DFT results

According to GGA-PBE, CsCl-type ScRu has a volume of the conventional unit cell (2 atoms) of 33.05 Å³.

At the r²SCAN level, Na2Li2TeSe3 [P3m1] shows a unit cell volume of 191.3 Å³ and a number of formula units Z of 1.

According to r²SCAN, Ni3VW2O12 [P2/c] has a cell volume (36 atoms) of 369.7 Å³.

According to GGA-PBEsol, CsZnAs [Cmcm, no. 63] has a cell volume (Z = 4) of 357.6 Å³.